DFT results

Q: What does r2SCAN meta-GGA give for CuPdSn2Sr (space group I-4m2)?
A: The electrons per atom (filled shells, Pd 4d) is 9.4, the band centre from the Fermi level (filled shells, Pd 4d) is -3.19 eV, the electrons per atom (filled shells, Cu 3d) is 9.8, the band centre from the Fermi level (filled shells, Cu 3d) is -3.05 eV, the electrons per atom (filled shells, Sn 5s) is 1.5 and the band centre from the Fermi level (filled shells, Sn 5s) is -7.52 eV.

Task: estimate the r2SCAN meta-GGA result for Hf3ScV8 (space group Cm).
Answer: nearest neighbours (V–V) 2.40 Å, nearest neighbours (Hf–V) 2.93 Å and nearest neighbours (Sc–V) 3.04 Å

Task: estimate the r2SCAN with HSE06 band edges result for a C substitutional on O (C_O) in Co3O6Y (space group C2/m) (4i, frac. coords. 0.23 0 0.69, atomic μ fixed by the host's decomposition phases).
Answer: formation energy with Fermi level at valence band top (charge -2) 14.68 eV

Task: estimate the r2SCAN meta-GGA result for Co3Si (space group Pmmn).
Answer: magnetic moment 0.99 μB per atom